silver chromite (AgCrO2) (#12)
functional: PBE+U
cell volume V (8 atoms): 99.96 Å³

Ag8Mn7PoF48 (P1)
functional: r²SCAN+U
cell volume V: 841.6 Å³
number of atoms in the cell: 64

IrRu7 (#42)
functional: MACE-MPA-0 (machine-learned potential)
cell volume V (32 atoms): 445.8 Å³

LiGeSbTe3 (Imm2)
functional: r²SCAN+rVV10
cell volume V (Z = 2): 329.2 Å³

BInP2 (#187)
functional: rVV10
cell volume V: 96.34 Å³
number of formula units Z: 1

rocksalt cadmium sulfide (#225)
functional: DFT-r2SCAN
cell volume V (8 atoms): 162.7 Å³

CCuPS (#160)
functional: MS2
cell volume V (hexagonal axes): 236.9 Å³
number of atoms in the cell: 12
volume per atom: 19.74 Å³

CoS6Ta3 (#182)
functional: DFT-r2SCAN
cell volume V (Z = 2): 347.0 Å³

rubidium chloride (RbCl) (#194)
functional: DFT-PBE
cell volume V: 184.3 Å³
number of formula units Z: 2

CsCl-type NbRu
functional: WC
cell volume V (2 atoms): 31.28 Å³

AuIrPt2 (#123)
functional: DFT-r2SCAN
cell volume V: 62.32 Å³
number of formula units Z: 1

HfMnN (#11)
functional: DFT-r2SCAN
cell volume V: 150.6 Å³
number of atoms in the cell: 12
volume per atom: 12.55 Å³

HgGa2S2Se2 (C2)
functional: DFT-r2SCAN
cell volume V (14 atoms): 342.9 Å³
volume per atom: 24.49 Å³

CoGaGe (#216)
functional: rSCAN
cell volume V (12 atoms): 174.1 Å³

As2BaNiPd (#119)
functional: DFT-r2SCAN
cell volume V (10 atoms): 214.5 Å³
volume per atom: 21.45 Å³

MnP-type PdSi (Pnma)
functional: DFT-PBEsol
cell volume V (8 atoms): 116.3 Å³
volume per atom: 14.54 Å³